DFT results

- C6N6Se3 in P21/m: rVV10 density 2.706 g/cm³, mean distance to the nearest neighbour 1.407 Å, lattice constant a 7.586 Å, lattice constant b 6.247 Å, lattice constant c 10.36 Å, β of the conventional cell 100.7 °